DFT results

Calculations on Se on P's site in Ca5Al2P6 in Pbam (site 4h at 0.16 0.1 0.5) with DD-RSH-CAM (remark: further charges may be stable) yield a (+/−) transition level above the valence band of 0.93 eV and a (+/−) transition level below the conduction band of 0.36 eV.

With r2SCAN+rVV10, we obtain for B20 cobalt monosilicide in P2$_{1}$3 a magnetic moment per atom of 0.00 μ_B/atom.

Calculations on RbPCl4 in C2/m with r2SCAN+rVV10 shifted to the HSE06 gap yield a long-wavelength refractive index of 1.72, a high-frequency dielectric constant ε$_{∞}$ of 2.95, a real part of the complex refractive index at 589 nm of 1.76, a Δn(λ → ∞) of 0.101, a Δn at 589 nm of 0.118 and an Abbe number (ν$_{d}$) of 26.

Calculations on orthorhombic Cs$_{2}$ZrP$_{2}$ in Ibam with r2SCAN+rVV10 shifted to the HSE06 gap yield a long-wavelength refractive index of 2.51, a high-frequency dielectric constant ε$_{∞}$ of 6.31, a real part of the complex refractive index at 589 nm of 2.52, a Δn(λ → ∞) of 0.667, a Δn at 589 nm of 1.190 and an E$_{onset}$ (direct absorption, α = 1/μm) of 1.31 eV.

With HSE06 + spin-orbit coupling, we obtain for holes in tetragonal SrZrO3 in I4/mcm a (PF/τ)_max (300 K) of 27 ×10¹⁰ W/(m K² s), a (PF/τ)_max (600 K) of 54 ×10¹⁰ W/(m K² s) and a (PF/τ)_max (900 K) of 69 ×10¹⁰ W/(m K² s).

Calculations on monoclinic Ba$_{3}$Sr$_{2}$CaTe$_{6}$ in C2/m with HSE06 + spin-orbit coupling yield an undoped Seebeck coefficient along the best-conducting direction at 900 K of -307 μV K⁻¹, an intrinsic Seebeck coefficient along the second most conductive axis at 900 K of -307 μV K⁻¹ and a Seebeck coefficient S of the undoped material at 900 K along the principal axis of lowest conductivity of -301 μV K⁻¹.

Calculations on monoclinic Ca$_{4}$CoNi$_{3}$Ga$_{8}$ in Cm with DFT (PBEsol) yield a V/N of 17.5 Å3/atom.

With r2SCAN meta-GGA, we obtain for tetragonal TlCuMnSe$_{2}$ in I$\bar{4}$m2 an electric field gradient V$_{zz}$ at Tl of 0.41 ×10²¹ V/m², an electric field gradient asymmetry η at the thallium nucleus of 0.46, an electric field gradient V$_{zz}$ at Cu of -0.50 ×10²¹ V/m², an electric field gradient asymmetry η at the copper nucleus of 0.02, a magnitude of C$_{Q}$(Cu) of 2.68 MHz and a highest ν$_{NQR}$(Cu) of 1.34 MHz.

With r2SCAN meta-GGA, we obtain for monoclinic BiCdS$_{2}$Br in C2/m a bismuth phonon band centre of 74 cm⁻¹, a cadmium phonon band centre of 90 cm⁻¹, a sulfur phonon band centre of 224 cm⁻¹ and a bromine phonon band centre of 92 cm⁻¹.

With r2SCAN+rVV10, we obtain for orthorhombic Ga$_{4}$SbP$_{3}$ in Amm2 a shear modulus μ of 49 GPa and a Young's modulus of 122 GPa.

With r2SCAN+D3(BJ)-ATM, we obtain for the (11-20) surface of GaAl3N3As in P3m1 (4.9 Å film) a calculated band gap of 1.19 eV.

Calculations on tetragonal CoIn$_{2}$ in I4/mcm with r2SCAN meta-GGA (remark: doubtful) yield an elastic stiffness c33 of 232.0 GPa, an elastic stiffness c44 of 40.54 GPa, a VRH Poisson's ratio of 0.276, a polycrystalline longitudinal sound velocity of 4.548 km/s, a transverse acoustic velocity v$_{T}$ in polycrystalline form of 2.530 km/s and an elastic Debye temperature θ$_{D}$ of 313.2 K.

With r2SCAN meta-GGA, we obtain for monoclinic PdSbO$_{4}$ in P2/c a Bader partial charge averaged over Pd sites of 1.40 e, a Bader partial charge averaged over Sb sites of 3.02 e and a Bader partial charge averaged over O sites of -1.11 e.

With r2SCAN meta-GGA, we obtain for rhombohedral Cu$_{2}$Sb$_{3}$ in R$\bar{3}$c a closest Cu–Cu contact distance of 2.57 Å and a shortest Cu–Sb bond length of 2.62 Å.

With HSE06 hybrid DFT, we obtain for RbAgSO4 in P31c a calculated minimum direct band gap of 4.95 eV and a calculated band gap including spin-orbit coupling of 4.51 eV.

With r2SCAN meta-GGA, we obtain for a neutral Ca vacancy in Ca6SnO8 in Fm-3m (Ca-rich) a formation energy before geometry optimization of 10.38 eV and a net moment change of 2 μB.

Calculations on an O vacancy in monoclinic TiGe$_{2}$O$_{6}$ in C2/c (site 8f at 0.13 0.52 0.44) with r2SCAN with HSE06 band edges yield a ZPL position for hole capture by a center of charge -1 of 4.53 eV, a reorganization energy for hole capture by the q = -1 defect of 0.63 eV, a mean phonon energy ħω for hole capture at q = -1 of 67 meV, a ΔE$_{b}$ (classical, nonradiative hole capture, q = -1) of 6.07 eV, a peak emission energy E$_{em}$ for hole capture at charge -1 (if radiative) of 3.91 eV and an emission FWHM at 300 K for hole capture in charge state -1 of 0.52 eV.

Calculations on holes in wurtzite-stannite Cu2ZnGeS4 in Pmn21 with r2SCAN + spin-orbit coupling (remark: The undoped crystal's own electrons and holes change the coefficient by 10 μV/K or more up to 10¹⁸ per cm³ at 900 K, and the second set's often at heavier doping and lower temperature too. Those values hang on the gap, and on giving electrons and holes the same relaxation time. r2SCAN usually makes a gap too narrow. HSE06 gives these bands a gap of 1.77 eV) yield a thermopower at 900 K for a doping level of 1e+18 cm⁻³ of 481 μV K⁻¹, a thermopower at 900 K for a doping level of 1e+19 cm⁻³ of 502 μV K⁻¹, a thermopower at 900 K for a doping level of 1e+20 cm⁻³ of 313 μV K⁻¹ and a thermopower at 900 K for a doping level of 1e+21 cm⁻³ of 155 μV K⁻¹.

With r2SCAN meta-GGA, we obtain for tetragonal SrCu$_{2}$Ga$_{2}$ in I4/mmm a product of resistivity and electron mean free path along the least favourable axis of 18.1 ×10⁻¹⁶ Ω m².

With r2SCAN meta-GGA, we obtain for tetragonal Ba$_{2}$PtGaAl$_{2}$ in P4mm a shortest Pt–Al bond length of 2.52 Å, a shortest Ga–Al bond length of 2.71 Å, a shortest Ba–Ga bond length of 3.33 Å and a shortest Ba–Pt bond length of 3.45 Å.

Calculations on ZnSnSb$_{2}$(110) [I$\bar{4}$2d] covered by AlSb(110) [F$\bar{4}$3m] with HSE06 hybrid DFT (remark: not checked against measurements) yield a hole barrier from AlSb into ZnSnSb$_{2}$ of -0.53 eV and an electron barrier from ZnSnSb$_{2}$ into AlSb of 0.66 eV.

Calculations on tetragonal LaNiBC in P4/nmm with r2SCAN meta-GGA yield a shortest B–C bond length of 1.48 Å, a shortest Ni–B bond length of 2.16 Å and a shortest La–C bond length of 2.69 Å.

Calculations on wolframite-type MgWO4 in P2/c with AMSET without the carriers' screening of phonons (r2SCAN's bands fitted to HSE06's, with spin-orbit coupling) yield a Fröhlich scattering fraction for electrons in the impurity-free crystal at 900 K of 99 %, a ratio of the maximum n-type power factor along the best axis to the worst-axis power factor at the same carrier concentration (AMSET, 900 K) of 7.0, a maximum n-type power factor along the best axis at 900 K (AMSET) of 3.0 μW/(cm K²), a σ (AMSET, n$_{e}$ = 10¹⁹ cm⁻³, T = 900 K) of 0.00 S/cm and an electron mobility at n = 10¹⁹ cm⁻³ and 900 K (AMSET) of 0.0 cm²/Vs.

Calculations on monoclinic Pd$_{2}$InF$_{8}$ in C2/m (-1% uniaxial strain along [010]) with PET-MAD-S 1.6 (machine-learned potential) yield a lowest optical phonon frequency at Γ (imaginary shown as negative) of 66.32 cm⁻¹.